Simulation summary

Within r2SCAN+U+rVV10, CdI2-type TiCl$_{2}$ (remark: it relaxed far from the starting structure) is found to have a cell volume V (Z = 1) of 68.85 Å³. Within r2SCAN+rVV10, Ag$_{3}$PSe$_{4}$ (C2) is found to have a unit cell volume of 377.8 Å³ and a number of formula units Z of 2.